DFT results

Crystal	Space group	Method	Remark	net magnetisation per formula unit [μB]
TlIn7P8	P-42m	r2SCAN+rVV10	-	0.00
KYbSiS4	P21	r2SCANh	in its own antiferromagnetic order	0.00
NaCa2C6S2	P21/m	r2SCAN	-	0.00
MgHf2RhPt2Sb3	P3m1	r2SCAN	-	0.00
Pt3RhO5	P-3m1	r2SCAN	the magnetic order is undecided	0.43
Bi2RuFeO6	C2/m	PBEsol	another spin order may be lower	4.50
Pr2TiN3	C2/c	r2SCAN	4f moments left out	0.00
ThIrGa	P-62m	PBEsol	-	0.00
TiFeO3	R-3c	HSE06	not the ground state	4.0
VSn3S3Se5	Pm	HSE06+D3(BJ)	another spin order may be lower	1.00
CuNb2Br2F12	P-1	rev-vdW-DF2	-	0.00
Al4V2O9	P-3c1	r2SCAN+rVV10	-	2.00
Mo3O8	Cmmm	r2SCAN+rVV10	-	0.00
NaCu2RuCl8	P-1	r2SCAN+rVV10	-	0.00
triuranium silicide	I4/mcm	PBE+D3	-	0.00
NbSb	P63/mmc	r2SCAN	-	0.00
LuCo3	R-3m	revPBE+D3	-	3.62
BaRhAsO6	P312	LDA+SOC	-	0.01
La2CdAs4	Pm	r2SCAN	-	0.00
calcium indium sulfide	Imma	r2SCAN	-	0.00
Y3VO6	R-3	r2SCAN+U	-	2.0
YbAl2Si2	P-3m1	r2SCAN	-	0.00
TiCo5Bi	Pmmn	r2SCAN	the magnetic order is undecided	6.91
PtHf2Se2	I4/mmm	r2SCAN+rVV10	-	0.00
La3AsO	Pm-3m	r2SCAN+rVV10	-	0.00
La2Pd3Al5	Ibam	r2SCAN	-	0.00
Y3Ag2In4	C2/m	r2SCAN	-	0.76
Y2GaGe	Cmcm	r2SCAN	-	0.00
Ta6MnGa2	P-62m	r2SCAN	-	0.00
RbSrCaCl5	Ima2	r2SCAN+rVV10	-	0.00
Nb2Fe3Co	R-3m	HSE06	-	10.88
β-molybdenum monoboride	-	r2SCAN+rVV10	-	0.00